DFT results

r2SCAN predicts that ordered Mg0.75Zn0.25O (Cm) has a thermal expansion at 300 K (a) of 2.2 ppm/K, a thermal expansion at 300 K (b) of 6.4 ppm/K and a thermal expansion at 300 K (c) of 7.1 ppm/K.
HSE06+SOC gives n-type carriers in ScAlWO6 (P-31c) a Seebeck coefficient at 300 K (doping 1e+18 per cm³) of -617 μV/K, a Seebeck coefficient at 300 K (doping 1e+19 per cm³) of -421 μV/K, a Seebeck coefficient at 300 K (doping 1e+20 per cm³) of -240 μV/K and a Seebeck coefficient at 300 K (doping 1e+21 per cm³) of -90 μV/K.
r2SCAN+SOC gives hole carriers in Ag2ZnSiTe4 (I-4) (remark: The undoped crystal's own electrons and holes change the coefficient by 10 μV/K or more up to 10¹⁸ per cm³ at 900 K, and the second set's often at heavier doping and lower temperature too. Those values hang on the gap, and on giving electrons and holes the same relaxation time. r2SCAN usually makes a gap too narrow. HSE06 gives these bands a gap of 1.38 eV) a highest power factor over relaxation time (with a coefficient of at least 100 microvolt per K, 300 K) of 5.7 ×10¹⁰ W/(m K² s).
r2SCAN+rVV10 predicts that C9H21ClF3N3Si (R3c) has a bulk over shear modulus of 1.97, a longitudinal sound speed of 3.81 km/s, a transverse sound speed of 2.10 km/s, a mean sound speed of 2.34 km/s, a Debye temperature of 345 K and a minimum lattice thermal conductivity of 1.1 W/(m K).
r2SCAN predicts that HfGa2 (Imma) has a states at the Fermi level per eV per atom of its element (Hf 5d) of 0.34, a states at the Fermi level per eV per atom of its element (Ga 4s) of 0.012 and a states at the Fermi level per eV per atom of its element (Ga 4p) of 0.076.
r2SCAN+rVV10 shifted to the HSE06 gap gives LiCrGeS3 (P2_1/m) a calculated onset above band gap of 0.13 eV, an onset of direct absorption at 10 per μm of 2.04 eV, a direct absorption at 589 nm of 10 per μm and an efficiency of an ideal solar cell 0.5 μm thick by direct absorption of 24.6 %.
r2SCAN gives HfTa2Fe3Sb3 (Imm2) a shear modulus of 89 GPa and a Young's modulus of 226 GPa.
HSE06 gives Ca4ZnO5 (I4) (+1.5% biaxial strain in the (001) plane, other dimensions held) a mean distance to the nearest neighbour of 2.274 Å, a shortest distance from Zn to its first shell of neighbours of 2.054 Å and a longest distance from Zn to its first shell of neighbours of 2.295 Å.
r2SCAN gives Ta6IrSb (Pm-3) a field gradient Vzz (Ta) of 19.1 ×10²¹ V/m², a field gradient's asymmetry (Ta) of 0.63, a quadrupole coupling size (Ta) of 1467 MHz, a highest NQR line (Ta) of 301 MHz, a field gradient Vzz (Ir) of 0.00 ×10²¹ V/m² and a field gradient Vzz (Sb) of 0.00 ×10²¹ V/m².
r2SCAN+rVV10 predicts that Tl2CdGeS4 (I-42m) has a nearest neighbours (Ge–S) of 2.24 Å, a nearest neighbours (Cd–S) of 2.57 Å and a nearest neighbours (Tl–S) of 3.22 Å.
PET-OMat-S (machine-learned potential) predicts that Pt2IrZn (Cmmm) has a formation energy of -0.25 eV per atom.
r2SCAN predicts that Y3Mg3AuZn2 (P-62m) has a shear modulus of 31.0 GPa, a Young's modulus of 80.0 GPa, a Poisson ratio of 0.29, a density of 5.43 g/cm³, a hydrostatic bulk modulus of 64.0 GPa and a universal anisotropy index of 1.8.
r2SCAN predicts that Nd2AuP3 (Pnma) has a mean interband ε2 from 800 to 2500 nm of 14.
r2SCAN gives a boron interstitial (B_i) in Sr2CuAl7 (P-4m2) (remark: with the framework broken) a binding energy of one added B atom of -1.01 eV.
CCSD(T) embedded in RPA+ predicts that carbon diffusing interstitially in Si2N2O (disilicon dinitride oxide) (orthorhombic, -2 charge state) (remark: this method missed its lab check) has a migration barrier (along [0 0 1]) of 2.22 eV.
PET-OMat-S (machine-learned potential) predicts that PbZn2SnTe4 (Pmmm) has a volume of 29.5 Å³ per atom.